First-principles data

r2SCAN gives Ca3Cr3N5 (P-1) (at 600 K) a phonon thermal conductivity in the a direction inside one 100 nm grain of 1.7 W m⁻¹ K⁻¹, a lattice thermal conductivity κ$_{L}$ of an individual 100 nm crystallite along the b axis of 1.6 W m⁻¹ K⁻¹ and an intragranular κ$_{lat}$ along the c axis (grain size 100 nm) of 1.7 W m⁻¹ K⁻¹.